1. LaSc2S4 (space group Cmcm): DFT (r2SCAN) resistivity times mean free path along worst axis 80.1 ×10⁻¹⁶ Ω m²
2. monoclinic Cu₂Ru₃O₈ (space group C2/m): DFT (r2SCAN) mean phonon frequency (Cu) 181 cm-1, mean phonon frequency (Ru) 250 cm-1, mean phonon frequency (O) 458 cm-1
3. tetragonal MgInGaSe₄ (space group I4̄), at T = 600 K: r2SCAN+rVV10 lattice thermal conductivity 2.4 W/(m K), isotopically pure lattice thermal conductivity 2.4 W/(m K), lattice thermal conductivity in 100 nm grains 1.6 W/(m K), lattice thermal diffusivity 1.6 mm²/s, isochoric heat capacity 1.51 MJ/(m³ K), heat capacity weighted anharmonic linewidth percent of frequency 2.5
4. beta′-MoO₃, +2.25% shear deformation between [010] and [001]: DFT (r2SCAN) (remark: doubtful: the cell may not be fully relaxed) mean distance to the nearest neighbour 1.767 Å
5. Ti4AuAlN2 (space group P-6m2): DFT (r2SCAN) resistivity times mean free path along worst axis 25.7 ×10⁻¹⁶ Ω m²
6. hexagonal Zr₄HgC₂Bi (space group P6̄m2): DFT (LDA) volume 17.4 Å³/atom
7. orthorhombic La₂Si₄CN₆ (space group Pnma), n-type carriers: r2SCAN with spin–orbit coupling Seebeck coefficient at 900 K (doping 1e+18 per cm³) -693 μV/K, Seebeck coefficient at 900 K (doping 1e+19 per cm³) -494 μV/K, Seebeck coefficient at 900 K (doping 1e+20 per cm³) -298 μV/K, Seebeck coefficient at 900 K (doping 1e+21 per cm³) -112 μV/K
8. triclinic C₁₄H₉Cl₂N (space group P1̄): r2SCAN+rVV10 energy above hull 222 meV/atom, cohesive energy 5.29 eV/atom, density 1.58 g/cm³
9. Ga2BP3 (space group P3m1): PET-OMat-S (machine-learned potential) shear modulus (Hill average) 59.26 GPa, Young's modulus (Hill average) 146.9 GPa, elastic constant C11 168.4 GPa, elastic constant C12 50.78 GPa, elastic constant C13 48.21 GPa, elastic constant C33 221.0 GPa
10. monoclinic FeNb₂Se₄ (space group C2/m): DFT (r2SCAN) volume 19.8 Å³/atom
11. trigonal Hf₆N₆TeS₂ (space group P3̄1m): hybrid DFT (HSE06) elastic constant C33 277.1 GPa, elastic constant C44 94.79 GPa, Poisson's ratio (Hill average) 0.281, longitudinal speed of sound in a polycrystal 5.321 km/s, transverse speed of sound in a polycrystal 2.937 km/s, elastic Debye temperature 395.2 K
12. monoclinic Ca₂ScTaO₆ (space group P2₁/m): DFT (r2SCAN) distance to the next valence band 0.10 eV